Simulation summary

Q: What does r²SCAN+rVV10 give for monoclinic C14H8AgN5 [No. 15]?
A: The mean Bader basin volume (Ag) is 19.5 Å³, the mean Bader basin volume (C) is 10.1 Å³, the mean Bader basin volume (N) is 17.7 Å³ and the mean Bader basin volume (H) is 5.8 Å³.

Q: What does DFT (r2SCAN) give for Ni2As3 [R-3c]?
A: The mean Bader basin volume (Ni) is 11.3 Å³ and the mean Bader basin volume (As) is 18.6 Å³.

Task: estimate the DFT (r2SCAN) result for tetragonal La2Au4Ga3Sn [No. 115].
Answer: mean Bader basin volume (La) 22.8 Å³, mean Bader basin volume (Au) 25.4 Å³, mean Bader basin volume (Ga) 16.2 Å³ and mean Bader basin volume (Sn) 21.7 Å³

Q: What does r²SCAN+U give for orthorhombic Ni2MnO2(BO3) [No. 55]?
A: The mean Bader basin volume (Ni) is 8.6 Å³, the mean Bader basin volume (Mn) is 7.8 Å³, the mean Bader basin volume (B) is 1.5 Å³ and the mean Bader basin volume (O) is 11.6 Å³.

Task: estimate the r²SCAN+U+rVV10 result for monoclinic RbCuBr2F [No. 11].
Answer: mean Bader basin volume (Rb) 26.1 Å³, mean Bader basin volume (Cu) 12.1 Å³, mean Bader basin volume (Br) 34.1 Å³ and mean Bader basin volume (F) 15.6 Å³

Task: estimate the r²SCAN+rVV10 result for monoclinic (H3O)2SiF6·2H2O [No. 14].
Answer: mean Bader basin volume (H) 1.5 Å³, mean Bader basin volume (Si) 2.3 Å³, mean Bader basin volume (O) 18.5 Å³ and mean Bader basin volume (F) 14.0 Å³

Task: estimate the DFT (r2SCAN) result for monoclinic ZrSnSi2O7 [No. 5].
Answer: mean Bader basin volume (Zr) 10.4 Å³, mean Bader basin volume (Sn) 19.2 Å³, mean Bader basin volume (Si) 2.8 Å³ and mean Bader basin volume (O) 15.0 Å³

Q: What does r²SCAN+rVV10 give for monoclinic Rb3K2NaBr6 [No. 12]?
A: The mean Bader basin volume (Rb) is 29.1 Å³, the mean Bader basin volume (K) is 21.8 Å³, the mean Bader basin volume (Na) is 10.7 Å³ and the mean Bader basin volume (Br) is 47.5 Å³.

Task: estimate the DFT (r2SCAN) result for rhombohedral LaPdAl4Ge2 [No. 166].
Answer: mean Bader basin volume (La) 23.2 Å³, mean Bader basin volume (Pd) 35.7 Å³, mean Bader basin volume (Al) 9.1 Å³ and mean Bader basin volume (Ge) 34.1 Å³

Task: estimate the r²SCAN+rVV10 result for triclinic AuZrF6 [No. 2].
Answer: mean Bader basin volume (Au) 19.0 Å³, mean Bader basin volume (Zr) 9.9 Å³ and mean Bader basin volume (F) 14.9 Å³

Task: estimate the r²SCAN+U result for monoclinic MgV3O4F4 [No. 6].
Answer: mean Bader basin volume (Mg) 4.5 Å³, mean Bader basin volume (V) 7.8 Å³, mean Bader basin volume (O) 13.5 Å³ and mean Bader basin volume (F) 14.4 Å³

Q: What does r²SCAN+rVV10 give for monoclinic RbAgZnCl4 [No. 11]?
A: The mean Bader basin volume (Rb) is 28.0 Å³, the mean Bader basin volume (Ag) is 20.3 Å³, the mean Bader basin volume (Zn) is 11.7 Å³ and the mean Bader basin volume (Cl) is 30.2 Å³.

Q: What does r²SCAN+rVV10 give for rhombohedral Rb3UNp3S8 [No. 166]?
A: The mean Bader basin volume (Rb) is 28.5 Å³, the mean Bader basin volume (U) is 20.0 Å³, the mean Bader basin volume (Np) is 21.3 Å³ and the mean Bader basin volume (S) is 33.3 Å³.

Task: estimate the r²SCAN+rVV10 result for monoclinic InVTe2O8 [No. 14].
Answer: mean Bader basin volume (In) 11.4 Å³, mean Bader basin volume (V) 7.4 Å³, mean Bader basin volume (Te) 17.0 Å³ and mean Bader basin volume (O) 14.2 Å³

Q: What does DFT (r2SCAN) give for tetragonal Ba5Sr4In4 [No. 87]?
A: The mean Bader basin volume (Ba) is 37.8 Å³, the mean Bader basin volume (Sr) is 28.0 Å³ and the mean Bader basin volume (In) is 64.8 Å³.

Q: What does DFT (r2SCAN) give for trigonal KTi6S8 [No. 147]?
A: The mean Bader basin volume (K) is 21.7 Å³, the mean Bader basin volume (Ti) is 9.5 Å³ and the mean Bader basin volume (S) is 23.5 Å³.

Task: estimate the DFT (r2SCAN) result for ZrTiV4 [I-4m2].
Answer: mean Bader basin volume (Zr) 16.2 Å³, mean Bader basin volume (Ti) 12.5 Å³ and mean Bader basin volume (V) 16.8 Å³

Task: estimate the DFT (r2SCAN) result for Cu3Au2Zn6 [Imm2].
Answer: mean Bader basin volume (Cu) 12.9 Å³, mean Bader basin volume (Au) 20.4 Å³ and mean Bader basin volume (Zn) 12.9 Å³

Task: estimate the DFT (r2SCAN) result for rhombohedral Sc3Ag2Zn7 [No. 166].
Answer: mean Bader basin volume (Sc) 12.7 Å³, mean Bader basin volume (Ag) 20.1 Å³ and mean Bader basin volume (Zn) 17.5 Å³

Task: estimate the DFT (r2SCAN) result for monoclinic PtAu2Ga2Sn2 [No. 12].
Answer: mean Bader basin volume (Pt) 22.6 Å³, mean Bader basin volume (Au) 23.3 Å³, mean Bader basin volume (Ga) 16.6 Å³ and mean Bader basin volume (Sn) 20.3 Å³

Q: What does DFT (r2SCAN) give for monoclinic Nd3IrO7 [No. 6]?
A: The mean Bader basin volume (Nd) is 16.4 Å³, the mean Bader basin volume (Ir) is 11.5 Å³ and the mean Bader basin volume (O) is 13.5 Å³.

Q: What does DFT (r2SCAN) give for orthorhombic Pd3Zn2Al [No. 65]?
A: The mean Bader basin volume (Pd) is 18.4 Å³, the mean Bader basin volume (Zn) is 11.3 Å³ and the mean Bader basin volume (Al) is 6.2 Å³.

Task: estimate the DFT (r2SCAN) result for monoclinic RbNbO(P2O7) [No. 14].
Answer: mean Bader basin volume (Rb) 27.1 Å³, mean Bader basin volume (Nb) 9.3 Å³, mean Bader basin volume (P) 2.8 Å³ and mean Bader basin volume (O) 17.0 Å³

Task: estimate the r²SCAN+rVV10 result for rhombohedral TlTbTe2 [No. 166].
Answer: mean Bader basin volume (Tl) 31.8 Å³, mean Bader basin volume (Tb) 18.5 Å³ and mean Bader basin volume (Te) 43.2 Å³

Q: What does DFT (r2SCAN) give for monoclinic Pd8AgSe2 [No. 8]?
A: The mean Bader basin volume (Pd) is 16.1 Å³, the mean Bader basin volume (Ag) is 16.8 Å³ and the mean Bader basin volume (Se) is 15.5 Å³.

Task: estimate the DFT (r2SCAN) result for hexagonal ZrBeGe [No. 194].
Answer: mean Bader basin volume (Zr) 14.8 Å³, mean Bader basin volume (Be) 4.1 Å³ and mean Bader basin volume (Ge) 26.5 Å³

Task: estimate the DFT (r2SCAN) result for orthorhombic Al2CO [No. 33].
Answer: mean Bader basin volume (Al) 4.2 Å³, mean Bader basin volume (C) 21.2 Å³ and mean Bader basin volume (O) 14.9 Å³

Task: estimate the DFT (r2SCAN) result for monoclinic Ca3AgGe3 [No. 12].
Answer: mean Bader basin volume (Ca) 14.9 Å³, mean Bader basin volume (Ag) 24.8 Å³ and mean Bader basin volume (Ge) 31.5 Å³

Task: estimate the DFT (r2SCAN) result for Y4AuZn3 [P4/mmm].
Answer: mean Bader basin volume (Y) 17.1 Å³, mean Bader basin volume (Au) 31.3 Å³ and mean Bader basin volume (Zn) 27.4 Å³

Q: What does DFT (r2SCAN) give for orthorhombic V6Si5 [No. 72]?
A: The mean Bader basin volume (V) is 10.3 Å³ and the mean Bader basin volume (Si) is 16.1 Å³.

Q: What does r²SCAN+rVV10 give for orthorhombic In3Te [No. 44]?
A: The mean Bader basin volume (In) is 26.6 Å³ and the mean Bader basin volume (Te) is 35.5 Å³.

Task: estimate the DFT (r2SCAN) result for rhombohedral Ag8ZnGa6 [No. 148].
Answer: mean Bader basin volume (Ag) 18.6 Å³, mean Bader basin volume (Zn) 17.1 Å³ and mean Bader basin volume (Ga) 17.0 Å³